Calculated properties

junction between NaSb0.5Nb0.5O3 and KNb0.5Ta0.5O3, strained to SrTiO3 (001) / a dielectric-dependent hybrid with spin–orbit coupling / band offset VBM(first layer) − VBM(second layer): -0.375 eV / computed band gap Eg of the first layer: 4.69 eV / computed band gap Eg of the second layer: 3.38 eV
YScN2 in C2/m, -4.5% uniaxial strain along [010] / LAK / computed bandgap: 0.44 eV
Ti3AuO in Pm-3m / r2SCAN / C11: 285 GPa / C12: 126 GPa / C44: 84.7 GPa
PdRhSe3(10-10) surface in R-3, 7.3 Å film / PET-OMAD-S (machine-learned potential) / γ_surf: 0.77 J m⁻²
SrSc2S4 in Cmcm / HSE06 / computed direct gap Eg^dir: 2.25 eV / computed electronic band gap Eg with SOC included: 1.83 eV
Sc3HfTa2N6 in Cmcm / r2SCAN / net magnetization: 0.00 μB/atom
Y4Ga2O9 in Pbcn / r2SCAN / Vzz(Ga): -3.99 ×10²¹ V/m² / Ga quadrupolar asymmetry parameter ηQ: 0.91 / magnitude of the Ga quadrupole coupling constant: 16.5 MHz / highest pure quadrupole resonance frequency of gallium: 9.33 MHz
Li2Sr4Cd3P6 in Cmcm / r2SCAN shifted to the HSE06 gap / long-wavelength refractive index: 2.92 / ε_inf: 8.55 / refractive index at a wavelength of 589 nm: 3.48 / long-wavelength Δn: 0.162 / birefringence Δn at 589 nm: 0.540 / threshold energy for direct absorption of 1 per micrometer: 1.70 eV
cubic PtSn2(111)/cubic C(111) / r2SCAN+rVV10 with HSE06 band edges (remark: this method failed a lab check: a barrier's change between two metals on one substrate) / Ec − EF at the interface: 4.03 eV / EF − Ev at the interface: 1.27 eV
Sn2SiGe2 in R3m, at 4 GPa / PBEsol (remark: without LO-TO splitting) / top zone-centre optical mode: 377 cm^-1
TiVMnCo in P4mm / r2SCAN with spin–orbit coupling / local orbital moment on Co for spin quantisation along the a axis: 0.035 μB
RbSe in Immm / r2SCAN / computed bandgap: 1.46 eV
HfCoZn in P-62m / r2SCAN / average volume per atom: 15.0 Å3/atom
Gd3BiRh4O14 in R-3m / HSE06 / computed band gap in one spin channel: 0.61 eV
BaBiO(BO3) in Pnma / r2SCAN / coefficient of thermal expansion (CTE) in the a direction at room temperature: 29.0 10⁻⁶/K / αb (300 K): 11.6 10⁻⁶/K / lattice thermal expansion coefficient (1/c)(dc/dT) at room temperature: 7.9 10⁻⁶/K; vs experiment: BaBiO(BO3) (phase not stated): linear thermal expansion coefficient = 11 10⁻⁶/K (polycrystal, crystallized glass sample)
AuAlO2 in Pna21 / LDA (remark: doubtful: it includes the strain energy of another functional's geometry) / ΔEf: -1.79 eV atom⁻¹
β′-molybdenum(VI) oxide / Boltzmann equation in the hybrid HSE06 / coherence fraction κC/κL at room temperature (HSE06, BTE): 21.80 % / highest-to-lowest directional ratio of lattice thermal conductivity κl at room temperature obtained by solving the BTE with HSE06: 2.44 / smallest principal value of the lattice thermal conductivity tensor at room temperature (HSE06): 3.08 W m-1 K-1 / avg. phonon linewidth/frequency (300 K, BTE, HSE06): 3.57 % / average κL at room temperature (HSE06, BTE): 4.74 W m-1 K-1
K3NaNp3Se8 in R-3m / r2SCAN+rVV10 / computed direct gap Eg^dir: 0.86 eV / computed electronic band gap Eg with SOC included: 0.74 eV
Pb2SmAl3O8 in Pn-3m / r2SCAN / C11: 152 GPa / C12: 85.9 GPa / C44: 67.7 GPa
amorphous Si0.76Al0.17Zr0.07O0.379N1.024 / r2SCAN+rVV10 (remark: a learned potential made the glass) / gravimetric density: 3.203 g/cc / Young's modulus: 199.023 GPa / mean coordination of the cations: 4.142 / average distance between bonded atoms: 1.789 Å / energy of formation: -1.615 eV atom⁻¹
Mg2P2Se6 in R-3, at 600 K / r2SCAN+rVV10 / a-axis lattice thermal conductivity: 3.1 W m-1 K-1 / b-axis lattice thermal conductivity: 3.1 W m-1 K-1 / lattice thermal conductivity κl in the c direction: 0.62 W m-1 K-1
B13N2 in C2/m / r2SCAN / ΔEf: -0.26 eV atom⁻¹
Fe5Rh4Pd in P4/mmm / r2SCAN / intensity reflection coefficient at 450 nm: 56 % / intensity reflection coefficient at 550 nm: 57 % / intensity reflection coefficient at 633 nm: 56 % / intensity reflection coefficient at 650 nm: 56 %
ScTa5C5 in C2/m / r2SCAN (remark: metallic, and in good metals electrons carry most of the heat) / bulk modulus divided by modulus of rigidity: 1.57 / longitudinal wave velocity: 6.39 km s⁻¹ / shear-wave speed cs: 3.75 km s⁻¹ / Debye velocity: 4.16 km s⁻¹ / characteristic Debye temperature Θ: 540 K / κph,min: 1.5 W m-1 K-1